Calculated properties

Ge, Se_Ge center, defect formation energy minimized over growth conditions; r²SCAN with HSE06 band edges (remark: further charges may be stable); defect formation energy with E_F halfway between the VBM and CBM: 1.90 eV
Ga7AlAs8 in F-43m, O_As center, Wyckoff position 16e (0.38, 0.38, 0.38), at the chemical potential limit most favorable to the defect; r²SCAN with HSE06 band edges; defect formation energy with E_F halfway between the VBM and CBM: 3.71 eV
Ga4SnSb2Se in I-42m, V_Sn center, defect formation energy minimized over growth conditions; r²SCAN+rVV10 with HSE06 band edges; defect formation energy with E_F halfway between the VBM and CBM: 1.86 eV
ZrMo2O8 in C2/m, V_O center, most favourable growth environment for this defect, position 4i, (x, y, z) = (0.16, 0, 0.28); r²SCAN+rVV10 with HSE06 band edges (remark: further charges may be stable); defect formation energy with E_F halfway between the VBM and CBM: 0.56 eV
cotunnite-type CaF2, S_F center, 4c position, (x, y, z) = (0.48, 0.25, 0.84), growth chemical potentials minimizing the defect's E_form; r²SCAN with HSE06 band edges (remark: further charges may be stable); defect formation energy with E_F halfway between the VBM and CBM: 2.58 eV
Cu2InAlS4 in I-42m, V_S center, defect formation energy minimized over growth conditions; r²SCAN with HSE06 band edges (remark: further charges may be stable); defect formation energy with E_F halfway between the VBM and CBM: 1.73 eV
Cd3SiO5 in P4/nmm, Dy_Cd center, 4d position, fractional coordinates 0, 0, 0, optimal growth conditions for forming this defect; r²SCAN with HSE06 band edges (remark: further charges may be stable); defect formation energy with E_F halfway between the VBM and CBM: -0.93 eV
Zn2As2O7 in C2/c, Eu on Zn's site, site 8f at 0.16 0.32 0.17, in the growth that favours it most; r²SCAN with HSE06 band edges; defect formation energy with E_F halfway between the VBM and CBM: 0.66 eV
Sr2Bi2O5 in P21/m, O vacancy, site 4f at 0.17 0.51 0.41, in the growth that favours it most; r²SCAN with HSE06 band edges (remark: further charges may be stable); defect formation energy with E_F halfway between the VBM and CBM: 0.91 eV
P4ON6 in Pnnm, Cu_i center, host decomposition products as atomic reservoirs; r²SCAN with HSE06 band edges (remark: further charges may be stable); defect formation energy with E_F halfway between the VBM and CBM: 2.95 eV
AgInTeSe in Cc, Sr on Ag's site, in the growth that favours it most; r²SCAN+rVV10 with HSE06 band edges; defect formation energy with E_F halfway between the VBM and CBM: 1.49 eV
Cu2InGaTe2Se2 in C2, Se_Te center, defect formation energy minimized over growth conditions; r²SCAN+rVV10 with HSE06 band edges; defect formation energy with E_F halfway between the VBM and CBM: -0.05 eV
BaAl4O7 in Pmn21, V_Ba center, defect formation energy minimized over growth conditions; r²SCAN with HSE06 band edges; defect formation energy with E_F halfway between the VBM and CBM: 2.28 eV
Cu3Ga3Te4Se2 in C2, Cu_Ga center, 4c position, (x, y, z) = (0.21, 0.99, 0.47), growth chemical potentials minimizing the defect's E_form; r²SCAN+rVV10 with HSE06 band edges; defect formation energy with E_F halfway between the VBM and CBM: 0.15 eV
Cu2ScInO4 in P-3m1, Sn_In center, defect formation energy minimized over growth conditions; r²SCAN with HSE06 band edges (remark: further charges may be stable); defect formation energy with E_F halfway between the VBM and CBM: 0.57 eV
Ca4TiN4 in P-1, V_Ca center, most favourable growth environment for this defect, position 2i, (x, y, z) = (0.26, 0.77, 0.52); r²SCAN with HSE06 band edges; defect formation energy with E_F halfway between the VBM and CBM: 2.92 eV
MgO, Zr_Mg center, defect formation energy minimized over growth conditions; r²SCAN with HSE06 band edges; defect formation energy with E_F halfway between the VBM and CBM: -0.35 eV
Cs3Tb2DyS6 in C2/m, Dy_Tb center, defect formation energy minimized over growth conditions; r²SCAN+rVV10 with HSE06 band edges; defect formation energy with E_F halfway between the VBM and CBM: 0.01 eV
ZnInAsTe in R3m, Fe on Zn's site, in the growth that favours it most; r²SCAN+rVV10 with HSE06 band edges (remark: further charges may be stable); defect formation energy with E_F halfway between the VBM and CBM: 0.69 eV
Mg4ZrN4 in P-1, V_N center, most favourable growth environment for this defect, position 2i, (x, y, z) = (0.02, 0.32, 0.88); r²SCAN with HSE06 band edges (remark: further charges may be stable); defect formation energy with E_F halfway between the VBM and CBM: 0.08 eV
rutile (TiO2), H_O center, defect formation energy minimized over growth conditions; r²SCAN with HSE06 band edges (remark: further charges may be stable); defect formation energy with E_F halfway between the VBM and CBM: 0.19 eV
BaLaAuSeS2 in Cmcm, F_S center, defect formation energy minimized over growth conditions; r²SCAN+rVV10 with HSE06 band edges (remark: further charges may be stable); defect formation energy with E_F halfway between the VBM and CBM: 2.04 eV
scheelite-type LaAsO4, Zr_La center, defect formation energy minimized over growth conditions; r²SCAN with HSE06 band edges (remark: further charges may be stable); defect formation energy with E_F halfway between the VBM and CBM: 1.25 eV
NaPbB5O9 in P21/c, V_O center, Wyckoff position 4e (0.43, 0.63, 0.73), at the chemical potential limit most favorable to the defect; r²SCAN with HSE06 band edges (remark: further charges may be stable); defect formation energy with E_F halfway between the VBM and CBM: 2.42 eV